Calculated properties

K2LiNpSe4 (P2/m, No. 10) by HSE06 hybrid DFT → calculated band gap 0.98 eV
Ge3Pb3C2 (Pmm2) by r2SCAN+SOC → volume 21.7 Å³/atom
ordered CeTa0.5Nb0.5N3 (P21/c, No. 14) by r2SCAN meta-GGA → V_zz at the Ta nucleus 7.97 ×10²¹ V/m², EFG asymmetry (Ta) 0.93, magnitude of the Ta quadrupole coupling constant 611 MHz, max. NQR freq. (Ta) 119 MHz, V_zz at the Nb nucleus -3.11 ×10²¹ V/m², EFG asymmetry (Nb) 0.98
ordered Sc0.2In0.4Al0.4N (R3m, No. 160), R3m ordering, 40% unlike pairs by HSE06 hybrid DFT → calculated band gap 2.30 eV
La10Sn3Te3 (P-62m) by r2SCAN meta-GGA → worst-axis resistivity scaling figure of merit ρ_0 × λ 53.3 ×10⁻¹⁶ Ω m², current spin polarization 53 %
TaW3S3Se5 (Pm, No. 6) by r2SCAN+D3(BJ) → cell length a 5.695 Å, unit-cell edge length b 3.290 Å, unit cell dimension c 12.74 Å
Y18MnMo5O36 (P-1, No. 2) by r2SCAN+U → mass density 5.31 g/cm3, energy above the lowest-energy combination of other phases 5 meV atom⁻¹
AgZn4 (C2/m, No. 12), (100) facet, 11.8 Å slab by DFT (PBEsol) → γ_surf 0.87 J/m2
ordered InP0.8Sb0.2 (I-4m2, No. 119) by r2SCAN meta-GGA → calculated direct band gap 0.429 eV
ordered CdSe0.75Te0.25 (Pmm2, No. 25) by r2SCAN meta-GGA → wavenumber of the lowest-lying optical phonon at the Brillouin zone centre (negative if imaginary) 34.59 cm-1, κ_l,avg (300 K) 4.832 W m-1 K-1, average lattice thermal conductivity of the isotopically pure crystal at room temperature 4.894 W m-1 K-1
Ni2Ge (P-62m, No. 189), biaxially strained by -1% in the (0001) plane by r2SCAN meta-GGA → cell length a 6.415 Å, unit cell dimension c 2.951 Å, mass density 9.001 g/cm3, mean nearest-neighbour distance 2.358 Å, smallest first-neighbour distance of germanium 2.316 Å, distance from Ge to its farthest first-shell neighbor 2.491 Å
ordered Sc0.25In0.25Al0.5N (Cm, No. 8) by PET-OMat-S (machine-learned potential) → volume 10.5 Å³/atom
MgNi2AsP (Fmm2, No. 42) by r2SCAN meta-GGA → volume 14.2 Å³/atom
TbScAgGa3 (P3m1), (11-20) surface by r2SCAN meta-GGA → workfunction 4.11 eV
CoAl4 (Cmmm, No. 65) by r2SCAN meta-GGA → mass density 3.71 g/cm3, energy above the lowest-energy combination of other phases 72 meV atom⁻¹, atomization energy per atom 4.05 eV per atom, DOS(E_F) 0.20 per eV per atom
KScMo3O8 (P63mc, No. 186), (10-10) facet by r2SCAN+U → γ_surf 0.98 J/m2
cubic YSe(100)/hexagonal Tm(0001) stack, fit 2 by r2SCAN+rVV10 → ideal work of separation 1.54 J/m2, shortest interatomic distance across the interface 2.77 Å, Φ(YSe) − Φ(Tm) -0.646 eV
KLi2I3 (P-4m2, No. 115) by r2SCAN+rVV10 shifted to the HSE06 gap → direct absorption onset at α = 1 μm⁻¹ 5.03 eV, calculated onset energy in excess of the band gap E_g 0.17 eV, direct absorption onset at α = 10 μm⁻¹ 5.85 eV, α at 589 nm (direct transitions only) 0.00 per μm, maximum theoretical PV efficiency for a 0.5-micrometer-thick absorber (direct absorption only) 0.0 %
BaIrAlO6 (P312, No. 149), (11-20) facet, 7.6 Å slab by r2SCAN meta-GGA → VBM depth below vacuum 5.98 eV
CaZnNiF6 (P42nm, No. 102), temp. 300 K by r2SCAN+U → κ_ph 4.1 W m-1 K-1, lattice thermal conductivity without isotope scattering 4.1 W m-1 K-1, lattice thermal conductivity of a polycrystal with 100 nm grains 3.4 W m-1 K-1, lattice contribution to the thermal diffusivity 1.4 mm²/s, ρc_v 2.81 MJ/(m³ K), anharmonic phonon linewidth as a percentage of phonon frequency (weighted by heat capacity) 3.5
Mg2CdS3 (Fdd2, No. 43), Li_Cd, defect formation energy minimized over growth conditions by r2SCAN with HSE06 band edges → formation energy (charge +1, Fermi level at VBM) 0.73 eV, formation energy (charge 0, Fermi level at VBM) 1.14 eV, formation energy (charge -1, Fermi level at VBM) 2.18 eV
Co3ZnGa3 (Pnma, No. 62) by r2SCAN meta-GGA → total magnetic moment per atom 0.00 μ_B/atom
La3BiNTe (P21/m) by r2SCAN+rVV10 → density of states at the Fermi level with spin-orbit coupling 0.48 per eV per atom
TiGeO4 (Cmmm), on the lattice of HfGeO4 by DFT (PBEsol) (remark: without LO-TO splitting) → highest optical phonon frequency at Γ 690 cm-1